C49 ZrSi2(010) on top of cubic NaCl(100) by r2SCAN+rVV10 with HSE06 band edges (remark: this method failed a lab check: a barrier's change between two metals on one substrate) → Schottky barrier Φn 1.46 eV, Schottky barrier Φp 5.23 eV